Computed values

| compound | method | result |
|---|---|---|
| P-4m2 InGaP2(100) [zincblende (110)] on R-3c AlF3(10-14) | r2SCAN+rVV10 with HSE06 band edges | VBO (InGaP₂ − AlF₃) 6.53 eV; CBO (InGaP₂ − AlF₃) -2.44 eV |
| copper germanium selenide (010) [Cc]/TiNb₃O₆(101̄1) [R3̄] heterojunction | r2SCAN+rVV10 with HSE06 band edges | VBO (Cu₂GeSe₃ − TiNb₃O₆) 0.510 eV; CBO (Cu₂GeSe₃ − TiNb₃O₆) -0.355 eV |